TaCrB4 (P6/mmm), (11-20) surface, 7.6 Å film by r2SCAN (remark: doubtful) -> work function 5.08 eV
BiV2O6 (P-1) by r2SCAN+U -> elastic constant (C11) 188 GPa, elastic constant (C12) 81.5 GPa, elastic constant (C13) 98.5 GPa, elastic constant (C22) 185 GPa, elastic constant (C23) 87.2 GPa, elastic constant (C33) 235 GPa
CaNiGa5 (P4/mmm) by r2SCAN -> plasma frequency 5.78 eV, rms Fermi velocity 8.56 ×10⁵ m/s, resistivity times mean free path 13.6 ×10⁻¹⁶ Ω m², lowest plasma frequency 4.87 eV, highest plasma frequency 6.18 eV, resistivity times mean free path along best axis 12.1 ×10⁻¹⁶ Ω m²
κ-Co3AlC (Pm-3m), (111) surface, ending in half a plane of C over Co3Al by r2SCAN -> tensile surface stress averaged over directions 2.2 N/m
C7H5BrO3 (P-1) by HSE06 -> calculated band gap 3.61 eV
NaSbBr2F4 (P4_2/m) by r2SCAN -> nearest neighbours (Sb–F) 1.93 Å, nearest neighbours (Na–F) 2.31 Å, nearest neighbours (Sb–Br) 2.48 Å
monoclinic benzene (C6H6), at 3 GPa by rMGGAC -> calculated band gap 4.49 eV
ScCo2 (Fd-3m), (110) surface, ending in half a plane of Co over ScCo by r2SCAN -> mean surface energy 2.17 J/m², mean tensile surface stress averaged over directions 0.9 N/m
Sc3GeTe2 (Immm) by PET-OMAD-S (machine-learned potential) (remark: without LO-TO splitting) -> highest zone-center phonon frequency 252 cm-1
Pt3Al (P-6m2) by r2SCAN-L -> volume 15.3 Å³/atom
Sr3AsN (Pnma) by r2SCAN and r2SCAN+rVV10 -> electronic permittivity 6.98, ionic permittivity 15.8, refractive index 2.64, birefringence 0.036, reflectance below the gap 0.203, electronic polarisability 20.7 Å³ per formula unit
FeCl2·2H2O (C2/m) by r2SCAN+U+rVV10 -> energy above hull 0.0 meV/atom, density 2.48 g/cm³; vs experimental value: density 2.358 g/cm³
h-BN (P6_3/mmc) by HSE06+BSE -> binding energy of the lowest direct exciton 0.842 eV, energy of the lowest bright exciton 5.198 eV, refractive index at 589 nm with excitons 2.173; vs experimental value: exciton binding energy 130 meV (hexagonal), refractive index 1.8 (hexagonal)
wurtzite InP (P6_3mc), C_P center by HSE06 -> transition level above valence band (0/-1) 0.06 eV, transition level below conduction band (0/-1) 1.42 eV; vs experimental value: InP (F-43m): defect level above the valence band 0.041 eV (for C, acceptor); InP (phase not stated): defect level above the valence band 41.3 meV (for C, 1.8 K, acceptor, P site, photoluminescence)
TiPd4Au5 (P-1) by r2SCAN -> states at the Fermi level 0.50 per eV per atom
Mg3IrGa3 (C2/m) by r2SCAN -> permittivity at 633 nm (ε1) -9.2, permittivity at 633 nm (ε2) 17
Ag2CuIBr2 (Cmc2_1) by r2SCAN+rVV10 -> calculated least direct gap 1.10 eV, calculated band gap with spin-orbit coupling 1.03 eV
In7GaO12 (C2/c), (110) surface, ending in In over 3 O, from the bulk band edges by r2SCAN -> surface ionization energy 6.74 eV
Nb3MoCo8 (Cm), neutral Nb-on-Co antisite (site 6 of 6), 36-atom cell by LDA -> density of states within about 0.4 eV of the Fermi level 1.404 states/eV per atom
Ag3NbSe2S2 (Cmm2), (111) surface, top layer Ag (out of Ag2Se), then S, from the bulk band edges by r2SCAN+rVV10 -> surface electron affinity 3.13 eV
Y2AuZn3Al4 (P-4m2) by r2SCAN -> elastic constant (C11) 145 GPa, elastic constant (C12) 46.1 GPa, elastic constant (C13) 74.8 GPa, elastic constant (C33) 140 GPa, elastic constant (C44) 56.2 GPa, elastic constant (C66) 51.0 GPa
La3Mg3Ni2 (C2/m) by r2SCAN -> field gradient Vzz (Ni) 9.99 ×10²¹ V/m², field gradient's asymmetry (Ni) 0.17, quadrupole coupling size (Ni) 39.1 MHz, highest NQR line (Ni) 19.7 MHz
SmNiRuGe2 (I-4m2), at 3 GPa by PBEsol -> change in volume -2.396 %
InMoF6 (C2/m) by r2SCAN+U+rVV10 -> energy above hull 64 meV/atom, density 4.91 g/cm³